According to r2SCAN, silver manganese indium sulfide (AgMn2InS4) in I-42m, tetragonal has an energy above hull of 3 meV/atom, a cohesive energy of 3.79 eV/atom and a density of 4.18 g/cm³.

At the PET-MAD-S 1.6 (machine-learned potential) level, Mg7Se3Te4 in R3m shows an energy of formation of -1.23 eV/atom.

At the r2SCAN level, the Rh-Au-Al compound RhAuAl2 in Amm2, orthorhombic shows an absorption of a small sphere in water (400 to 700 nm) of 21 μm²/μm³ and an absorption of a small sphere in water (700 to 1350 nm) of 5.6 μm²/μm³.

At the HSE12 level, Ga2STe2 in Imm2 (at 6 GPa) shows a calculated band gap of 1.87 eV.